* lacunar spinel GaNb<sub>4</sub>S<sub>8</sub>, (100) facet, outermost layer 4 S, subsurface 2 Nb: r²SCAN surface energy 0.40 J/m2
* Na3Cu3As2S6 [I-43m], (110) surface: r²SCAN (remark: perhaps lowered by a distortion) surface energy 0.28 J/m2